First-principles data

- W6CoNi3Al6 (space group P-6): GGA-PBEsol (remark: doubtful: the cell and its end members may not have kept one structure) energy of mixing from W3Co2Al3 and W3Ni2Al3 in the P-62m structure 1.488 meV/atom